First-principles data

compound	method	remark	result
Fm-3m CaS(100) on Pm-3m Ca3SnO(110)	r2SCAN+rVV10	-	W_sep 0.571 J/m^2; closest atomic contact across the interface 2.70 Å; interface dipole potential step ΔV -0.174 eV
cubic CdSe(111)A grown on rhombohedral ZnGeO3(0001)	r2SCAN+rVV10	-	W_sep 0.776 J/m^2; closest atomic contact across the interface 2.37 Å; interface dipole potential step ΔV -0.0205 eV
orthorhombic Zn2SnO4(010) [spinel (110)] grown on cubic InAs(110)	r2SCAN+rVV10	-	W_sep 1.55 J/m^2; closest atomic contact across the interface 2.11 Å; interface dipole potential step ΔV -0.06 eV
B-terminated ZrB2(0001) covered by CoAl(110)	r2SCAN+rVV10	-	W_sep 4.74 J/m^2; W_adh (upper limit 2 × metal surface energy) 4.74 J/m^2; Young–Dupré contact angle 39 degrees; equilibrium interface separation deq 1.84 Å
Fm-3m ScS(100) on Fm-3m MgS(100)	r2SCAN+rVV10	this method failed a lab check: work of separation	W_sep 1.30 J/m^2
cubic TaC(100) grown on tetragonal Ca2ZnN2(001)	r2SCAN+rVV10	this method failed a lab check: work of separation	W_sep 0.996 J/m^2
MoB(112) covered by Re(0001)	r2SCAN+rVV10	-	W_sep 4.94 J/m^2; W_adh (upper limit 2 × metal surface energy) 4.94 J/m^2; Young–Dupré contact angle 57 degrees; equilibrium interface separation deq 1.64 Å
hexagonal MnTe(11-20) grown on cubic Cs2TeCl6(111)	r2SCAN+rVV10	-	W_sep 0.205 J/m^2; closest atomic contact across the interface 2.42 Å; interface dipole potential step ΔV 0.461 eV